{"compound": "vacancy-ordered double perovskite SnRb2Br6", "method": "r2SCAN+rVV10", "reaction energy for loss of bromine as a solid [eV per atom]": 0.97, "weight loss as bromine in the first decomposition step [%]": 20.8}
{"compound": "Li3TlCl6", "space_group": "C2/m", "method": "DFT-r2SCAN", "remark": "without LO-TO splitting", "ω_max(Γ) [1/cm]": 325}